Calculated properties

r²SCAN gives VFe9Co2Si4 (space group R-3m) a conventional cell volume (hexagonal axes, 48 atoms) of 525.6 Å³. PBEsol gives platinum(II) sulfate (PtSO4) (space group I-4) a unit cell volume of 145.9 Å³, a number of formula units Z of 2 and a volume per atom of 12.16 Å³. r2SCAN+U gives chromic fluoride (CrF3) (space group Pnma) a conventional cell volume of 404.5 Å³ and a number of atoms in the cell of 32. PET-MAD-S 1.6 (machine-learned potential) gives Ge3SSe2 (space group Immm) a unit cell volume (Z = 2) of 259.1 Å³ and a volume per atom of 21.59 Å³. r²SCAN predicts that Ca3Nb2O8 (space group C2/m) has a unit-cell volume (Z = 2) of 378.9 Å³. PBEsol predicts that simple cubic elemental tin has a cell volume V (1 atom) of 27.91 Å³. PET-OMat-S (machine-learned potential) predicts that Pd2AuAg (space group C2/m) has a unit cell volume of 131.9 Å³ and a number of formula units Z of 2. PBEsol predicts that Y2Pd2Pb (space group P4/mbm) has a unit cell volume of 217.6 Å³, a number of atoms in the cell of 10 and a volume per atom of 21.76 Å³. PBE+D3 gives quartz (silicon(IV) oxide) (space group P3121) a unit cell volume of 110.6 Å³ and a number of atoms in the cell of 9. PET-OMat-S (machine-learned potential) predicts that TaNb2Ru9 (space group Cmmm) has a volume of the unit cell of 355.7 Å³ and a number of atoms in the cell of 24. r2SCAN+D3(BJ)-ATM gives Au5Cu3 (space group I4mm) a unit-cell volume (Z = 2) of 243.9 Å³. r²SCAN predicts that B2 nickel monosilicide has a conventional cell volume of 22.00 Å³ and a number of formula units Z of 1. HSE06 gives PbGe (space group Imm2) a unit-cell volume of 504.9 Å³, a number of atoms in the cell of 16 and a volume per atom of 31.56 Å³. PBEsol predicts that BaPdSe2O6 (space group C2/c) has a volume of the conventional unit cell (40 atoms) of 674.9 Å³ and a volume per atom of 16.87 Å³. PBEsol gives La2YO2 (space group I4/mmm) a volume of the unit cell (10 atoms) of 279.3 Å³. HSE06 predicts that La6As2S (space group C2/m) has a volume of the conventional unit cell of 551.9 Å³ and a number of atoms in the cell of 18. r2SCANh predicts that Y8MnTi4Sn3O28 (space group P2/m) has a volume of the conventional unit cell of 524.5 Å³ and a number of atoms in the cell of 44. PET-OMAD-S (machine-learned potential) gives LiW2O6 (space group Fm-3m) a unit-cell volume (36 atoms) of 450.5 Å³. SevenNet-l3i5 (machine-learned potential) predicts that tetragonal yttrium orthoniobate (space group I41/a) has a unit-cell volume of 308.6 Å³, a number of atoms in the cell of 24 and a volume per atom of 12.86 Å³. LDA predicts that MgCdZn4Se2Te4 (space group C222) has a volume of the conventional unit cell of 652.5 Å³ and a number of formula units Z of 2. PBEsol predicts that hexagonal magnesium boronitride has a unit cell volume (Z = 2) of 173.4 Å³ and a volume per atom of 12.39 Å³. r2SCAN+rVV10 gives ZrNiSi (space group P4/nmm) a unit cell volume of 89.88 Å³ and a number of formula units Z of 2. PBE gives wurtzite MgO (space group P63mc) a unit cell volume (4 atoms) of 48.47 Å³ and a volume per atom of 12.12 Å³. PBEsol predicts that IrRh2NiAl4 (space group R-3m) has a conventional cell volume (hexagonal axes, Z = 3) of 310.4 Å³. HSEsol predicts that BaSrSi4 (space group Pnma) has a unit cell volume of 631.9 Å³ and a number of atoms in the cell of 24. LDA predicts that GeSi9 (space group I-4) has a unit cell volume of 397.8 Å³ and a number of atoms in the cell of 20. r²SCAN gives Mn2TaGe (space group I4/mmm) a cell volume (Z = 2) of 119.7 Å³. PET-OMat-S (machine-learned potential) gives Al2SiSe (space group I-42d) a unit cell volume (Z = 4) of 382.9 Å³. SevenNet-0 (machine-learned potential) gives TiScAl2O6 (space group R3) a unit cell volume (hexagonal axes) of 299.4 Å³, a number of formula units Z of 3 and a volume per atom of 9.979 Å³. PBEsol predicts that Nb2CN (space group Imm2) has a cell volume V (8 atoms) of 87.18 Å³. r²SCAN gives Ti2AgB2 (space group Cmmm) a conventional cell volume (Z = 2) of 118.9 Å³. r²SCAN gives Sc2InN (space group P63/mmc) a unit-cell volume (Z = 2) of 137.1 Å³.